Computed values

According to DFT-PBEsol, Rh-site Cu (Cu$_{\mathrm{Rh}}$) (site 2 of 3) in Rh$_4$ScLa$_2$Si$_3$ [C222] (1 in 12) has a substitution energy E$_{sub}$ of 1.7 eV.
According to DFT-r2SCAN, Pd$_3$CuNa$_4$O$_8$ [C2/m] has an electron eff. mass (5° off the (100) normal) of 3.5 mₑ, an electron effective mass along a direction 5° from [001] of 6.3 mₑ and a conduction-band effective mass along b of 14 mₑ.
According to r2SCAN+U+rVV10, C$_{10}$H$_{20}$MnO$_{12}$ [P$\bar{1}$] has a stiffness matrix element C$_{11}$ of 38.9 GPa, a stiffness matrix element C$_{12}$ of 26.0 GPa, a stiffness matrix element C$_{13}$ of 27.3 GPa, a stiffness matrix element C$_{22}$ of 36.3 GPa, a stiffness matrix element C$_{23}$ of 22.3 GPa and a stiffness matrix element C$_{33}$ of 34.1 GPa.
According to r2SCAN+rVV10 with HSE06 band edges, a BaNbO$_3$(100) (Pm$\bar{3}$m) contact on CdS(10$\bar{1}$0) (P6$_3$mc) (remark: this method failed a lab check: a barrier's change between two metals on one substrate) has an electron barrier height of 0.184 eV and a hole barrier height of 2.01 eV.